First-principles data

Ba6Ag5 (space group No. 71) by r2SCAN -> Im ε_inter at ħω = 3 eV 7.7, Im ε_inter at ħω = 5 eV 3.9
Sc2RhAl (space group No. 123) by r2SCAN -> Im ε_inter at ħω = 0.5 eV 15, Im ε_inter at ħω = 0.75 eV 38, Im ε_inter at ħω = 1 eV 33, Im ε_inter at ħω = 1.25 eV 19, Im ε_inter at ħω = 1.5 eV 18, Im ε_inter at ħω = 2 eV 17